Calculated properties

SrMg₂(PO₄)₂ (space group No. 147) by r2SCAN → conventional cell volume (13 atoms) 186.2 Å³, volume per atom 14.32 Å³
IrNi (space group No. 65) by PBEsol → conventional cell volume 51.01 Å³, number of formula units Z 2
CdAu2F8 (space group P4/mcc) by r2SCAN → conventional cell volume (22 atoms) 341.7 Å³
Sr₂GdCu₂GaO₇ (space group No. 46) by r2SCAN → conventional cell volume (52 atoms) 678.6 Å³, volume per atom 13.05 Å³